DFT results

formula; space group; functional; remark; mean electron mass [electron masses]
SrCaAuP; F-43m; HSE; -; 0.16
BaInSb; P3m1; r²SCAN+rVV10; -; 0.36
Be4HgSe2Te3; #160; mBEEF; doubtful; 0.48
Hg3Se2Te; #44; rMGGAC; doubtful: the gap is so narrow that the bands may be inverted; 0.03
C12H16O7; P-1; r²SCAN+rVV10; -; 12.00
ScSiSe3; #148; r²SCAN+rVV10; -; 0.99
C15H13KN2OS2; #2; r²SCAN+rVV10; -; 5.20
MgCa2Se3; #71; GGA-PBEsol; doubtful; 0.39